{"compound": "ordered Al2BiAs0.5Sb0.5", "space_group": "P-42m", "method": "LDA", "conventional cell volume [Å³]": 223.8, "number of atoms in the cell": 8, "volume per atom [Å³]": 27.98}
{"compound": "GeSiTe3", "space_group": "P-31m", "method": "r2SCAN+D4", "conventional cell volume [Å³]": 292.6, "number of formula units Z": 2}
{"compound": "Ta10SiGe", "space_group": "C2/m", "method": "PET-OMat-S (machine-learned potential)", "conventional cell volume [Å³]": 422.1, "number of formula units Z": 2, "volume per atom [Å³]": 17.59}
{"compound": "BaIn4GeSi2", "space_group": "P4/mmm", "method": "PET-OMat-S (machine-learned potential)", "remark": "doubtful: it relaxed to a cell whose proportions differ from the given one's by over 8%", "conventional cell volume [Å³]": 218.0, "number of atoms in the cell": 8, "volume per atom [Å³]": 27.25}
{"compound": "Cs2TeO4", "space_group": "I4/mmm", "method": "MACE-MPA-0 (machine-learned potential)", "conventional cell volume [Å³]": 283.2, "number of atoms in the cell": 14}
{"compound": "Au5Cu", "space_group": "Pmmm", "method": "r2SCAN+D4+SOC", "conventional cell volume [Å³]": 97.30, "number of formula units Z": 1}
{"compound": "Zr2ZnIn", "space_group": "Cmmm", "method": "PBEsol", "conventional cell volume (Z = 2) [Å³]": 157.0, "volume per atom [Å³]": 19.63}
{"compound": "MgGe2Se4", "space_group": "R3m", "method": "r2SCAN+rVV10", "conventional cell volume (hexagonal axes, 21 atoms) [Å³]": 488.5}
{"compound": "YB", "space_group": "R-3m", "method": "PBE", "conventional cell volume (hexagonal axes) [Å³]": 205.7, "number of atoms in the cell": 12, "volume per atom [Å³]": 17.14}
{"compound": "YAlN2", "space_group": "P3m1", "method": "SevenNet-0 (machine-learned potential)", "conventional cell volume [Å³]": 59.22, "number of formula units Z": 1}
{"compound": "V3MoO4(PO4)4", "space_group": "P2", "method": "r2SCAN+rVV10", "conventional cell volume [Å³]": 310.0, "number of formula units Z": 1, "volume per atom [Å³]": 11.07}
{"compound": "Cd4SeS3", "space_group": "Cmmm", "method": "r²SCAN", "conventional cell volume [Å³]": 336.2, "number of atoms in the cell": 16}
{"compound": "LaBi2", "space_group": "Cmmm", "method": "PBEsol", "conventional cell volume (12 atoms) [Å³]": 370.6}
{"compound": "In2Al3As5", "space_group": "I-4m2", "method": "HSE06", "conventional cell volume [Å³]": 500.4, "number of formula units Z": 2}
{"compound": "Ca2FePbO6", "space_group": "I4/m", "method": "PBEsol", "remark": "not the ground state", "conventional cell volume [Å³]": 240.2, "number of atoms in the cell": 20}
{"compound": "K2Sr3I8", "space_group": "C2/m", "method": "r2SCAN+rVV10", "conventional cell volume [Å³]": 1266, "number of formula units Z": 2, "volume per atom [Å³]": 48.68}